First-principles data

formula	space group	case	theory	result
triclinic KMnBr5	P-1	-	r²SCAN+U+rVV10	magnetic polarization J 0.22 T
Ni6SbSe2	I4mm	121Sb Mössbauer spectrum	r²SCAN	Sb isomer shift relative to InSb 3.44 mm/s; Sb quadrupole coupling constant -0.19 mm/s; antimony electric field gradient (Vzz) 0.43 ×10²¹ V/m²; Sb quadrupolar asymmetry parameter ηQ 0.00
tetragonal VNi9Ga2	P4/mmm	-	r²SCAN + spin-orbit coupling	spin magnetization 0.08 T
tetragonal MnRh4	I4/m	-	r²SCAN	B0 229 GPa